Simulation summary

With DFT-r2SCAN, we obtain for a neutral Si vacancy in orthorhombic Ti3SiN in Cmcm (Si-rich) a formation energy of 3.41 eV. Calculations on the hexagonal Y3CuSiS7 (11-20) surface in P63 (Y termination above YS) with DFT-r2SCAN yield a surface energy of 0.91 J/m².